Calculations on the (11-1) surface of SnSi2O6 in C2/c (ending in O over Si) with r2SCAN yield an O surface-atom displacement along the outward normal, referenced to the slab center of -0.16 Å.